Q: What does rigid-ion Morse (force field) give for MgGeO3 in R-3 (R-3 order with 62% unlike pairs)?
A: The E_rel (reference: R-3 ordering, 25% unlike pairs) is 157.2 meV atom⁻¹.